Computed values

According to harmonic phonons (r2SCAN+U, with PBEsol+U's Born charges), pyrochlore Lu<sub>2</sub>V<sub>2</sub>O<sub>7</sub> [Fd-3m] (element: Lu) has a ratio of the lowest phonon gap's upper edge to its lower (1 if there is no gap) by r2SCAN+U of 1.09, a zero-point energy by r2SCAN+U of 61.8 meV per atom, a vibrational entropy at 298 K by r2SCAN+U of 245 J/(mol K), a harmonic heat capacity at 298 K by r2SCAN+U of 216 J/(mol K), a mean frequency of Lu's vibrations by r2SCAN+U of 106 cm⁻¹ and a mean force constant of Lu by r2SCAN+U of 192 N/m.
According to r2SCAN+rVV10, a-Ga<sub>15.6</sub>Sn<sub>14.1</sub>Zn<sub>9.4</sub>O<sub>60.9</sub> (remark: a learned potential made the glass) has a vibrational entropy at 300 K of 2.43 k_B per atom and a zero-point energy of 67.7 meV/atom.
At the PBEsol+DMFT level, manganese disilicide (MnSi2) [P6<sub>4</sub>22] shows an electronic heat capacity coefficient γ of 12.915 mJ/(mol K²).
According to r²SCAN, Ag3(SeO4)F [P-43m] has a vibrational entropy (50 K) of 64.8 J/(mol K), a vibrational entropy (100 K) of 135.9 J/(mol K), a vibrational entropy (200 K) of 236.7 J/(mol K), a vibrational entropy (298 K) of 307.8 J/(mol K), a vibrational entropy (600 K) of 449.1 J/(mol K) and a vibrational entropy (1000 K) of 558.9 J/(mol K).